{"compound": "BaI2", "space_group": "Fm-3m", "method": "r2SCAN, averaged at 300 K, over all directions", "average hole effective mass [m_e]": 0.77}
{"compound": "In2Ba2O5", "space_group": "Ima2", "method": "a calculation of effective masses (r2SCAN on HSE06's structure, without spin-orbit coupling)", "average hole effective mass [m_e]": 0.75, "hole effective mass in the lightest direction [m_e]": 0.43, "density of states effective mass of holes m_dh [m_e]": 1.86, "separation ΔE between the top valence band and the next lower band at the hole band edge [eV]": 0.59, "closest approach in energy of the top valence band to the next lower band around the VBM [eV]": 0.51, "splitting between the spin-up and spin-down valence band maxima [eV]": 0.00}